First-principles data

crystal & theory & interfacial energy [J m-2] \\
\hline
Yb3Ge5 on InAlAs2(110) & r2SCAN & 0.04 \\
CuAl on ZnS(001) & r2SCAN & 0.72 \\
TiCu2Al on 4H-SiC(0001) & r2SCAN & 1.83 \\
NbPt2 on Si(110) & r2SCAN & -0.37 \\
VCoSi deposited on GaN (000-1) & r2SCAN & 2.48 \\